Simulation summary

We ran DFT (r2SCAN) on HgCdC₂O₆ (space group P2, monoclinic) and found that its cell volume is 120.6 Å³, its number of formula units Z is 1 and its volume per atom is 12.06 Å³.

When BaB₂C₄ (space group Ama2, orthorhombic) is calculated with DFT (r2SCAN), the conventional cell volume is 372.4 Å³ and the number of atoms in the cell is 28.